{"compound": "DyGaO3", "space_group": "Pnma", "method": "r2SCAN", "unit-cell volume [Å³]": 218.6, "number of atoms in the cell": 20, "volume per atom [Å³]": 10.93}
{"compound": "CdCu₂O₄Si", "space_group": "C2/m, No. 12", "method": "HSE06", "unit cell volume [Å³]": 186.3, "number of formula units Z": 2, "volume per atom [Å³]": 11.65}
{"compound": "quadruple perovskite Cu₃Fe₄LaO₁₂", "method": "r2SCAN", "conventional cell volume (Z = 2) [Å³]": 396.0, "volume per atom [Å³]": 9.900}
{"compound": "Cd₂TiZn", "space_group": "P4/mmm, No. 123", "method": "HSE06", "unit cell volume [Å³]": 72.87, "number of formula units Z": 1, "volume per atom [Å³]": 18.22}
{"compound": "CdMg₂Te₅Zn₂", "space_group": "Imm2, No. 44", "method": "PBEsol", "volume of the conventional unit cell [Å³]": 624.7, "number of atoms in the cell": 20}
{"compound": "HfPd8", "space_group": "I4/mmm", "method": "LDA", "volume of the unit cell [Å³]": 262.7, "number of formula units Z": 2}
{"compound": "Cu₃La₄O₁₂Re", "space_group": "R3m, No. 160", "method": "r2SCAN", "cell volume V (hexagonal axes, 60 atoms) [Å³]": 912.0}
{"compound": "Al₅Rh₃Ru₂", "space_group": "P4/mmm, No. 123", "method": "PBEsol", "volume of the conventional unit cell [Å³]": 131.3, "number of formula units Z": 1, "volume per atom [Å³]": 13.13}
{"compound": "As₄GeMg₂Pb", "space_group": "I4̄, No. 82", "method": "SCAN+rVV10", "volume of the conventional unit cell (Z = 2) [Å³]": 423.9}
{"compound": "anatase O₂Ti", "method": "PBEsol", "unit cell volume (Z = 4) [Å³]": 136.8, "volume per atom [Å³]": 11.40}
{"compound": "Bi₅Ni₆Sb", "space_group": "R32, No. 155", "method": "PBEsol", "conventional cell volume (hexagonal axes, 36 atoms) [Å³]": 666.8, "volume per atom [Å³]": 18.52}
{"compound": "NbS₄Ti", "space_group": "P2/m, No. 10", "method": "r²SCAN+rVV10", "unit-cell volume (6 atoms) [Å³]": 119.3}
{"compound": "Sc5ZrSb6", "space_group": "C2/m", "method": "r2SCAN", "unit-cell volume (Z = 2) [Å³]": 606.8}
{"compound": "CaRhF6", "space_group": "R-3", "method": "HSE06", "volume of the conventional unit cell (hexagonal axes) [Å³]": 391.9, "number of atoms in the cell": 24}
{"compound": "CTa₂", "space_group": "Fd3̄m, No. 227", "method": "PBE", "volume of the unit cell [Å³]": 672.7, "number of atoms in the cell": 48, "volume per atom [Å³]": 14.01}
{"compound": "P₄SSc₅", "space_group": "I4/m, No. 87", "method": "r2SCAN", "unit-cell volume [Å³]": 371.4, "number of formula units Z": 2}
{"compound": "HgMgTe₄Zn₂", "space_group": "Amm2, No. 38", "method": "r2SCAN", "unit cell volume [Å³]": 503.6, "number of atoms in the cell": 16}
{"compound": "CaSi₄Y", "space_group": "P6/mmm, No. 191", "method": "PBEsol", "cell volume [Å³]": 114.7, "number of formula units Z": 1}
{"compound": "Cd2HgZn2S5", "space_group": "Cm", "method": "r2SCAN", "unit-cell volume [Å³]": 459.4, "number of atoms in the cell": 20}
{"compound": "FLiMnO₄S", "space_group": "P1̄, No. 2", "method": "r²SCAN+U", "volume of the conventional unit cell (16 atoms) [Å³]": 190.4}
{"compound": "HfRhSi", "space_group": "Pnma, No. 62", "method": "PBEsol", "unit cell volume [Å³]": 184.8, "number of formula units Z": 4}
{"compound": "Au2AgSn", "space_group": "P-6m2", "method": "PBE", "cell volume V [Å³]": 89.79, "number of atoms in the cell": 4}
{"compound": "Pt₂S₇Se₃Sn₃", "space_group": "P3m1, No. 156", "method": "r²SCAN+D3(BJ)", "volume of the unit cell (15 atoms) [Å³]": 331.3, "volume per atom [Å³]": 22.09}
{"compound": "In₃N₄Sc", "space_group": "P3m1, No. 156", "method": "PET-MAD-S 1.6 (machine-learned potential)", "volume of the unit cell [Å³]": 122.3, "number of formula units Z": 1}